DFT results

HfTi5C6 [P-3m1, No. 164]; GFN1-xTB (tight binding); volume of the unit cell 121.7 Å³; number of atoms in the cell 12; volume per atom 10.14 Å³